r2SCAN with HSE06 band edges gives a N dopant on an O site (N<sub>O</sub>) in Zn<sub>3</sub>BeO<sub>4</sub> (Pmn2<sub>1</sub>) (Wyck. 4b, frac. coords. 0.22 0.68 0.6) a (+/2+) double donor level above the valence band of 0.09 eV, a (+/2+) double donor level below the conduction band of 3.39 eV, a (0/+) donor level above the valence band of 0.86 eV, a donor ionization energy (0/+) of 2.62 eV, an acceptor ionization energy (-/0) of 1.84 eV and a (-/0) acceptor level below the conduction band of 1.65 eV.

r2SCAN+rVV10 with HSE06 band edges gives a Fe dopant on a Ga site (Fe<sub>Ga</sub>) in ordered Ga<sub>0.25</sub>Al<sub>0.75</sub>Sb (P-43m) an acceptor ionization energy (-/0) of 0.52 eV and a (-/0) acceptor level below the conduction band of 0.60 eV.

r2SCAN with HSE06 band edges predicts that a Sr vacancy defect (Vac<sub>Sr</sub>) in tetragonal strontium hafnate (remark: The perfect crystal gains by a distortion that a defect or a carrier set off in another calculation, so it is probably unstable at 0 K, and these numbers are for the undistorted form) has a (2-/-) double acceptor level above the valence band of 1.04 eV and a (2-/-) double acceptor level below the conduction band of 4.68 eV.

r2SCAN with HSE06 band edges predicts that Cd vacancy in HgCdO2 (R-3m) (remark: further charges may be stable) has a (2-/0) transition level above the valence band of 0.79 eV and a (2-/0) transition level below the conduction band of 1.12 eV.

DD-RSH-CAM gives N on Se's site in Ag2ZnSiSe4 (I-4) a (0/+) donor level above the valence band of 0.05 eV, a donor ionization energy (0/+) of 2.42 eV, an acceptor ionization energy (-/0) of 0.48 eV and a (-/0) acceptor level below the conduction band of 1.98 eV.

hybrid DFT (HSE06) predicts that an O vacancy defect (Vac<sub>O</sub>) in Y<sub>4</sub>Ga<sub>2</sub>O<sub>9</sub> (P2<sub>1</sub>/c) (4e Wyckoff site, (x, y, z) = (0.32, 0.73, 0.39)) (remark: further charges may be stable) has a (0/2+) transition level above the valence band of 3.02 eV and a (0/2+) transition level below the conduction band of 2.32 eV.

hybrid DFT (HSE06) gives a Si dopant on a vanadium site (Si<sub>V</sub>) in BiZn<sub>2</sub>VO<sub>6</sub> (P-1) (remark: further charges may be stable) a (0/+) donor level above the valence band of 0.30 eV, a donor ionization energy (0/+) of 3.75 eV, an acceptor ionization energy (-/0) of 0.81 eV and a (-/0) acceptor level below the conduction band of 3.23 eV.

hybrid DFT (HSE06) gives H in an interstitial position (H<sub>i</sub>) in orthorhombic antimony selenide (Pnma) a (-/+) transition level above the valence band of 1.04 eV and a (-/+) transition level below the conduction band of 0.40 eV.

r2SCAN with HSE06 band edges predicts that a P antisite on the Al site (P<sub>Al</sub>) in ordered In<sub>0.75</sub>Al<sub>0.25</sub>P (P-43m) has a (+/2+) double donor level above the valence band of 1.08 eV, a (+/2+) double donor level below the conduction band of 0.92 eV, a (0/+) donor level above the valence band of 1.23 eV, a donor ionization energy (0/+) of 0.77 eV, an acceptor ionization energy (-/0) of 1.89 eV and a (-/0) acceptor level below the conduction band of 0.11 eV.

DD-RSH-CAM predicts that H in an interstitial position (H<sub>i</sub>) in Ca<sub>5</sub>Si<sub>2</sub>N<sub>6</sub> (C2/m) has a (-/+) transition level above the valence band of 2.60 eV and a (-/+) transition level below the conduction band of 1.77 eV.

DD-RSH-CAM gives Cu in an interstitial position (Cu<sub>i</sub>) in C (carbon) (Fd-3m) a (0/+) donor level above the valence band of 3.55 eV, a donor ionization energy (0/+) of 2.03 eV, an acceptor ionization energy (-/0) of 4.89 eV and a (-/0) acceptor level below the conduction band of 0.69 eV.

r2SCAN with HSE06 band edges predicts that a C dopant on a Sb site (C<sub>Sb</sub>) in half-Heusler DyPtSb (remark: 4f levels left out) has an acceptor ionization energy (-/0) of 0.01 eV and a (-/0) acceptor level below the conduction band of 0.76 eV.

hybrid DFT (HSE06) predicts that the complex formed by a Ti dopant on a Hf site and H in an interstitial position (Ti<sub>Hf</sub>–H<sub>i</sub>) in HfO<sub>2</sub> (hafnium oxide) (Pca2<sub>1</sub>) has a (+/2+) double donor level above the valence band of 0.48 eV, a (+/2+) double donor level below the conduction band of 5.60 eV, a (0/+) donor level above the valence band of 3.39 eV, a donor ionization energy (0/+) of 2.70 eV, a (2-/0) transition level above the valence band of 4.33 eV and a (2-/0) transition level below the conduction band of 1.76 eV.

hybrid DFT (HSE06) gives a La dopant on a Sr site (La<sub>Sr</sub>) in cubic antiperovskite Sr<sub>3</sub>BiN a (0/+) donor level above the valence band of 0.92 eV and a donor ionization energy (0/+) of 0.00 eV.

r2SCAN with HSE06 band edges gives a Be antisite on the Cu site (Be<sub>Cu</sub>) in Cu<sub>2</sub>BeSnS<sub>4</sub> (I-42m) a (0/+) donor level above the valence band of 1.13 eV and a donor ionization energy (0/+) of 0.03 eV.

r2SCAN with HSE06 band edges gives interstitial Ga in Zn2GaPN4 (I-4) a (0/+) donor level above the valence band of 3.37 eV and a donor ionization energy (0/+) of 0.52 eV.